First-principles data

We ran r2SCAN on InNa3K2O4 [Pnnm] and found that its energy above hull is 0.0 meV/atom, its cohesive energy is 3.42 eV/atom and its density is 3.28 g/cm³.
When kesterite SnZnCuAgSe4 is calculated with r²SCAN+rVV10, the energy above hull is 21 meV/atom, the cohesive energy is 3.33 eV/atom, the density is 5.74 g/cm³ and the formation energy with spin-orbit coupling is -0.425 eV/atom.